DFT results

compound; symmetry; functional; maximum sphere-projected spin moment [μ_B]
Na3Tl3AgCl8; C2/m; r2SCAN+rVV10; 0.39